First-principles data

crystal & space group & case & theory & remark & result \\
\hline
lithium thioindate & Pna21 & - & an optimally tuned hybrid (PBE-based, with a spin-orbit correction) & - & calculated energy difference ΔE_g between the smallest direct and fundamental band gaps using the optimally tuned (OT) hybrid 0.00 eV \\
Li5Mn6N6 & I4/mmm & - & r2SCAN & - & maximum local moment m_max 3.44 μ_B; μ_0M 0.00 T; unsigned degree of spin polarisation at E_F 0.0 %; energy by which FM order is favored over the best competing order -665 meV per magnetic atom \\
Hf2Ge & I4/mcm & +1.5% biaxial strain in the (001) plane & PBEsol & - & ρλ figure of merit for c-axis transport 10.36 10⁻¹⁶ Ω m²; average of the two in-plane principal stresses (tension taken as positive) 4.106 GPa \\
AgLi2B2 & R-3m & - & r2SCAN & - & ρ_calc 4.04 g/cc; formation energy ΔE_cp relative to the most competing phases 51 meV atom⁻¹; cohesive energy of the solid 3.85 eV atom⁻¹; total DOS at the Fermi energy 0.18 per eV per atom \\
AlBP2 & R3m & uniaxial [11-20] strain of -2% & LDA & doubtful: the gap is so narrow that the bands may be crossed or inverted & calculated direct band gap 1.405 eV \\
Cu3TlTe3 & Immm & - & PBEsol, at 300 K with vibrations & - & V(300 K) from PBEsol including phonons 25.05 A^3/atom \\
RbAt & Fm-3m & - & r2SCAN+rVV10 & without LO-TO splitting & top zone-centre optical mode 74 cm⁻¹ \\
Sn4Rh4Sr3 & I-43m & - & phonons alone in PBEsol, at 300 K & - & electron mean free path at 300 K 5.2 nm \\
chromium arsenate & Cmmm & - & r2SCAN & - & calculated band-gap energy 1.35 eV \\
V2Ni5O10F2 & C2 & - & r2SCAN+rVV10 & - & ρ_calc 4.90 g/cc; formation energy ΔE_cp relative to the most competing phases 44 meV atom⁻¹; cohesive energy of the solid 5.24 eV atom⁻¹ \\
Au3Ho & I4/mmm & - & PBE & - & compression modulus 106 GPa \\
GeSn2N4 & Pm & - & PBE & - & volume per atom 15.5 A^3/atom \\
cubic rubidium sulfide & - & external pressure of 8 GPa & PBEsol & - & lowest zone-center optical phonon frequency (negative if imaginary) 116.0 cm⁻¹; average high-frequency dielectric constant 3.574; long-wavelength refractive index n_∞ averaged over polarisation directions 1.891; refractive index difference n_e − n_o 0.000 \\
Mn2TeI2 & P-3m1 & - & r2SCAN+rVV10 & - & formation energy -0.41 eV atom⁻¹ \\
SnZrSe2Te2 & P2/m & 2D sheet, layer number N = 1 & PBE+D3(BJ) & - & cleavage energy 0.37 J/m² \\
Tl3PtPd2 & Cmmm & pair: Pd Pt & PET-MAD, in a cluster expansion on structures that the potential relaxed and DFT didn't & - & cluster-expansion antisite content at 1000 K based on a machine-learning force field 66.7 %; cluster-expansion ordering energy based on a machine-learned interatomic potential 1 meV atom⁻¹ \\
InLuCs2Cl6 & Fm-3m & - & HSE06 & - & calculated band-gap energy 4.23 eV \\
Ag2NiPdF6 & R-3 & - & r2SCAN & - & maximum local moment m_max 1.64 μ_B; μ_0M 0.00 T \\
Al3P2As & Imm2 & - & PET-MAD-S 1.6 (machine-learned potential) & - & polycrystalline shear modulus in the Voigt-Reuss-Hill approximation 45.04 GPa; Young's modulus (Voigt–Reuss–Hill average) 112.6 GPa; Poisson's ratio (Hill) 0.250; empirically predicted hardness H_V 6.801 GPa; polycrystalline longitudinal elastic wave velocity v_l 6.907 km s⁻¹; polycrystalline shear wave velocity 3.988 km s⁻¹ \\
Co2Fe & I4/mmm & - & r2SCAN & - & formation energy -0.14 eV atom⁻¹ \\
SnRh2HgSe4 & P2/m & - & r2SCAN & - & ρ_calc 8.24 g/cc; cohesive energy of the solid 3.39 eV atom⁻¹; total DOS at the Fermi energy 0.48 per eV per atom \\
Sc2O3 & Immm & - & PBE & - & net spin moment 0.00 Bohr magnetons per atom \\
NbNa2CsSe4 & I-42m & - & HSE06 & - & calculated band-gap energy 2.53 eV \\
VRbCl3 & P63/mmc & - & r2SCAN+U+rVV10 & - & net spin moment 0.00 Bohr magnetons per atom \\